MnTe₂O₅ [P4₂/nbc]
functional: r2SCAN+U
molar heat capacity at constant volume at 50 K: 36.0 J/(mol K)
molar heat capacity at constant volume at 100 K: 77.6 J/(mol K)
molar heat capacity at constant volume at 200 K: 129.6 J/(mol K)
molar heat capacity at constant volume at 298 K: 157.6 J/(mol K)
molar heat capacity at constant volume at 600 K: 186.4 J/(mol K)
molar heat capacity at constant volume at 1000 K: 194.4 J/(mol K)

Ba₅Os₃O₁₅Cl [P6₃cm]
functional: DFT (r2SCAN)
phonon entropy at 50 K: 86 J/(mol K)
phonon entropy at 100 K: 233 J/(mol K)
phonon entropy at 200 K: 468 J/(mol K)
phonon entropy at 298 K: 641 J/(mol K)
phonon entropy at 600 K: 1006 J/(mol K)
phonon entropy at 1000 K: 1296 J/(mol K)

TiP₂Se₆ [R3]
functional: r2SCAN+rVV10
phonon entropy at 50 K: 42.3 J/(mol K)
phonon entropy at 100 K: 113.4 J/(mol K)
phonon entropy at 200 K: 223.2 J/(mol K)
phonon entropy at 298 K: 300.6 J/(mol K)
phonon entropy at 600 K: 449.1 J/(mol K)
phonon entropy at 1000 K: 561.6 J/(mol K)

K₃TlCe₃S₈ [R3̄m]
functional: r2SCAN+rVV10
E above hull: 71 meV per atom
cohesive energy of the solid: 4.57 eV/atom
DOS at EF: 1.07 per eV per atom
unrenormalised electronic heat capacity coefficient: 37.6 mJ/(mol K²)
ρ_calc: 3.89 g/cm³
formation energy E_f calculated with spin–orbit coupling (SOC): -1.714 eV/atom

TiCo₂Ge [P4₂/mmc]
functional: PBEsol+DMFT
linear specific heat coefficient γ: 22.868 mJ/(mol K²)

LaZn₂ [Fd3̄m]
functional: DFT (r2SCAN)
E above hull: 46 meV per atom
cohesive energy of the solid: 2.65 eV/atom
DOS at EF: 0.41 per eV per atom
unrenormalised electronic heat capacity coefficient: 2.91 mJ/(mol K²)
ρ_calc: 7.15 g/cm³

AgZnIrF₆ [P3̄1c]
functional: DFT (r2SCAN)
molar heat capacity at constant volume at 50 K: 53.1 J/(mol K)
molar heat capacity at constant volume at 100 K: 104.4 J/(mol K)
molar heat capacity at constant volume at 200 K: 164.7 J/(mol K)
molar heat capacity at constant volume at 298 K: 191.7 J/(mol K)
molar heat capacity at constant volume at 600 K: 215.1 J/(mol K)
molar heat capacity at constant volume at 1000 K: 221.4 J/(mol K)

Y₄CuAl₃ [P4/mmm]
functional: DFT (r2SCAN)
E above hull: 52 meV per atom
cohesive energy of the solid: 4.27 eV/atom
DOS at EF: 0.58 per eV per atom
unrenormalised electronic heat capacity coefficient: 11.04 mJ/(mol K²)
ρ_calc: 4.55 g/cm³

Si3GeC4 [P-43m]
functional: DFT-PBEsol
linear CTE α_avg (300 K): 2.599 ×10⁻⁶ K⁻¹
overall Grueneisen parameter (T = 300 K): 0.746
constant-pressure heat capacity at 300 K: 115.04 J/(mol K)
S(298.15 K): 79.728 J/(mol K)

TiCrRhGa [F-43m]
functional: DFT (r2SCAN)
E above hull: 85 meV per atom
cohesive energy of the solid: 4.63 eV/atom
DOS at EF: 0.77 per eV per atom
unrenormalised electronic heat capacity coefficient: 7.24 mJ/(mol K²)
ρ_calc: 7.82 g/cm³

ordered Hf₀.₅Zr₀.₅Nb₇ [Cmmm]
functional: DFT (r2SCAN)
E above hull: 41 meV per atom
cohesive energy of the solid: 6.34 eV/atom
DOS at EF: 1.41 per eV per atom
unrenormalised electronic heat capacity coefficient: 26.56 mJ/(mol K²)
ρ_calc: 8.79 g/cm³
formation energy E_f calculated with spin–orbit coupling (SOC): 0.038 eV/atom

Sc₃Ag₂Sn [Cmmm]
functional: DFT (r2SCAN)
E above hull: 93 meV per atom
cohesive energy of the solid: 3.91 eV/atom
DOS at EF: 0.81 per eV per atom
unrenormalised electronic heat capacity coefficient: 11.40 mJ/(mol K²)
ρ_calc: 6.23 g/cm³
formation energy E_f calculated with spin–orbit coupling (SOC): -0.400 eV/atom

YVB₄ [P6/mmm]
functional: PET-OMAD-S (machine-learned potential)
S(298.15 K): 75.00 J/(mol K)

Y₂IrAuIn₄ [Amm2]
functional: DFT (r2SCAN)
E above hull: 20 meV per atom
cohesive energy of the solid: 4.22 eV/atom
DOS at EF: 0.35 per eV per atom
unrenormalised electronic heat capacity coefficient: 6.64 mJ/(mol K²)
ρ_calc: 9.57 g/cm³
formation energy E_f calculated with spin–orbit coupling (SOC): -0.683 eV/atom

CoNiCu [P3m1]
functional: PBEsol+DMFT
linear specific heat coefficient γ: 51.33 mJ/(mol K²)

Ti₂TaC [P6₃/mmc], at 15 GPa
functional: PBEsol+DMFT
linear specific heat coefficient γ: 9.108 mJ/(mol K²)

PdNi₂AsTe [P2₁/m]
functional: PBEsol+DMFT
linear specific heat coefficient γ: 8.535 mJ/(mol K²)

FeNi6Pd2 [C2/m]
functional: DFT (r2SCAN)
E above hull: 50 meV per atom
cohesive energy of the solid: 4.56 eV/atom
DOS at EF: 0.77 per eV per atom
unrenormalised electronic heat capacity coefficient: 16.29 mJ/(mol K²)
ρ_calc: 9.74 g/cm³

Mo₃Ni₂Pt₄ [C2/m]
functional: DFT (r2SCAN)
E above hull: 80 meV per atom
cohesive energy of the solid: 5.65 eV/atom
DOS at EF: 0.82 per eV per atom
unrenormalised electronic heat capacity coefficient: 17.46 mJ/(mol K²)
ρ_calc: 15.35 g/cm³
formation energy E_f calculated with spin–orbit coupling (SOC): -0.209 eV/atom

WRh₂Al [I4/mmm], on the lattice of TaRh2Al
functional: PBEsol+DMFT
linear specific heat coefficient γ: 11.756 mJ/(mol K²)

Na₈HfSb₄ [Fd3̄m]
functional: r2SCAN+rVV10
phonon entropy at 50 K: 79 J/(mol K)
phonon entropy at 100 K: 217 J/(mol K)
phonon entropy at 200 K: 411 J/(mol K)
phonon entropy at 298 K: 534 J/(mol K)
phonon entropy at 600 K: 757 J/(mol K)
phonon entropy at 1000 K: 922 J/(mol K)

GdNi₂P₂ [I4/mmm], +1.6% uniaxial strain along [100]
functional: PBEsol+DMFT
linear specific heat coefficient γ: 4.405 mJ/(mol K²)

TiTe [I41md]
functional: PBEsol+DMFT
linear specific heat coefficient γ: 0.926 mJ/(mol K²)

Cu₃Ag [I4/mmm]
functional: DFT (r2SCAN)
E above hull: 102 meV per atom
cohesive energy of the solid: 3.54 eV/atom
DOS at EF: 0.28 per eV per atom
unrenormalised electronic heat capacity coefficient: 2.64 mJ/(mol K²)
ρ_calc: 9.58 g/cm³